{"compound": "ordered InTe0.5Se0.5", "space_group": "P-6m2", "method": "r2SCAN with spin–orbit coupling", "remark": "The undoped crystal's own electrons and holes change the coefficient by 10 μV/K or more up to 10¹⁸ per cm³ at 600 K and up to 10¹⁹ at 900 K, and the second set's often at heavier doping and lower temperature too. Those values, of which some even have their sign reversed, hang on the gap, and on giving electrons and holes the same relaxation time. r2SCAN usually makes a gap too narrow. HSE06 gives these bands a gap of 0.59 eV", "a-axis electrical conductivity per relaxation time σ/τ of the undoped material at 300 K [×10¹⁸ per Ω m s]": 0.00082, "a-axis electrical conductivity per relaxation time σ/τ of the undoped material at 600 K [×10¹⁸ per Ω m s]": 0.060, "a-axis electrical conductivity per relaxation time σ/τ of the undoped material at 900 K [×10¹⁸ per Ω m s]": 0.33, "intrinsic σ/τ along c at 300 K [×10¹⁸ per Ω m s]": 0.0026, "intrinsic σ/τ along c at 600 K [×10¹⁸ per Ω m s]": 0.16, "intrinsic σ/τ along c at 900 K [×10¹⁸ per Ω m s]": 0.71}
{"compound": "CuCNTe", "space_group": "P63mc", "method": "SCAN+rVV10", "median optical transition energy [eV]": 4.758}